Calculated properties

CuSe in P63mc, No. 186 was studied in r²SCAN, where its cell volume equals 80.28 Å³, its number of formula units Z equals 2 and its volume per atom equals 20.07 Å³.

ScAlO3 in R-3c, No. 167 was studied in PBEsol, where its cell volume V (hexagonal axes) equals 282.1 Å³ and its number of formula units Z equals 6.

Within r2SCAN+rVV10, BaYSn2Se in P4/nmm, No. 129 is found to have a unit cell volume (Z = 2) of 301.8 Å³.

Ca2CrAs3 in P-1, No. 2 was studied in r²SCAN, where its cell volume V (12 atoms) equals 277.5 Å³.

ZrTiS4 in I-4m2 was studied in LDA, where its unit cell volume equals 244.8 Å³ and its number of formula units Z equals 2.

Ag2CdVTe4 in I-42m was studied in TM, where its cell volume (Z = 2) equals 494.5 Å³.

PuP5 in P21/m, No. 11 was studied in r²SCAN, where its unit cell volume (12 atoms) equals 233.9 Å³.

In in Cmce, No. 64 was studied in optB88-vdW, where its conventional cell volume (8 atoms) equals 243.0 Å³.

Na5Li3O4 in P-43m, No. 215 was studied in PBEsol, where its volume of the conventional unit cell equals 146.3 Å³ and its number of formula units Z equals 1.

Within HSE06, Ti2Rh in I4/mmm, No. 139 is found to have a conventional cell volume of 90.34 Å³ and a number of formula units Z of 2.

Within r²SCAN, ordered Hg0.25Zn0.75Se in P-43m, No. 215 is found to have a volume of the conventional unit cell (8 atoms) of 194.3 Å³ and a volume per atom of 24.29 Å³.

Within r²SCAN, R-phase BiFeO3 is found to have a volume of the conventional unit cell (hexagonal axes, Z = 6) of 373.5 Å³.

UCu2Si2 in I4/mmm, No. 139 was studied in PBEsol, where its volume of the conventional unit cell (10 atoms) equals 151.1 Å³ and its volume per atom equals 15.11 Å³.

CsCl-type NiMn was studied in PBEsol, where its cell volume equals 23.64 Å³ and its number of formula units Z equals 1.

D0a NbNi3 was studied in r²SCAN, where its volume of the conventional unit cell equals 96.32 Å³ and its number of atoms in the cell equals 8.

HoPt3 in Pm-3m, No. 221 was studied in AM05, where its cell volume V equals 65.92 Å³ and its number of atoms in the cell equals 4.

Within MACE-MPA-0 (machine-learned potential), TiW3Co8 in P-4m2 is found to have a conventional cell volume of 145.2 Å³ and a number of atoms in the cell of 12.

ordered Rb0.6Na0.4I in Immm, No. 71 was studied in MACE-MPA-0 (machine-learned potential), where its volume of the unit cell equals 869.0 Å³, its number of atoms in the cell equals 20 and its volume per atom equals 43.45 Å³.

Within r²SCAN, Ba4AgIn in P4/mmm, No. 123 is found to have a volume of the conventional unit cell of 279.2 Å³ and a number of formula units Z of 1.

NaB3H8 in Pmn21, No. 31 was studied in r2SCAN+rVV10, where its unit-cell volume equals 192.2 Å³ and its number of formula units Z equals 2.

Rb8Co3O8 in I-4, No. 82 was studied in r²SCAN, where its unit cell volume equals 799.1 Å³ and its number of formula units Z equals 2.

InAl2Bi3 in P3m1 was studied in PBE, where its cell volume equals 213.4 Å³ and its number of formula units Z equals 1.

Within HSE06, BaTaNO2 in P4mm, No. 99 is found to have a unit cell volume of 70.87 Å³, a number of atoms in the cell of 5 and a volume per atom of 14.17 Å³.

Within PBE, Mn3SnP in R-3m is found to have a cell volume (hexagonal axes) of 249.8 Å³ and a number of formula units Z of 3.